According to DFT (r2SCAN), Sr4BiO7 (P21) has an rms atomic displacement of strontium per Cartesian direction at 0 K of 0.041 Å, an rms atomic displacement of bismuth per Cartesian direction at 0 K of 0.027 Å and an rms atomic displacement of oxygen per Cartesian direction at 0 K of 0.065 Å. According to r2SCAN+U, NaMo2(PO4)3 (C2) has an rms atomic displacement of sodium per Cartesian direction at 0 K of 0.075 Å, an rms atomic displacement of molybdenum per Cartesian direction at 0 K of 0.032 Å, an rms atomic displacement of phosphorus per Cartesian direction at 0 K of 0.039 Å and an rms atomic displacement of oxygen per Cartesian direction at 0 K of 0.062 Å. According to DFT (r2SCAN), ZnGeN2 (I-42d, no. 122) has an rms atomic displacement of zinc per Cartesian direction at 0 K of 0.040 Å, an rms atomic displacement of germanium per Cartesian direction at 0 K of 0.033 Å and an rms atomic displacement of nitrogen per Cartesian direction at 0 K of 0.049 Å. According to r2SCAN+U, Ba2La2NiTe2O12 (R-3, no. 148) has an rms atomic displacement of barium per Cartesian direction at 0 K of 0.037 Å, an rms atomic displacement of lanthanum per Cartesian direction at 0 K of 0.033 Å, an rms atomic displacement of nickel per Cartesian direction at 0 K of 0.039 Å, an rms atomic displacement of tellurium per Cartesian direction at 0 K of 0.028 Å and an rms atomic displacement of oxygen per Cartesian direction at 0 K of 0.058 Å.